Calculated properties

Formula & Space group & Functional & Result \\
\hline
Ca15Ge7Si2O32 & P1 & DFT-r2SCAN & bulk modulus 89 GPa \\
Nb3N & P-6m2, No. 187 & PET-MAD-S 1.6 (machine-learned potential) & volume 14.8 Å³/atom \\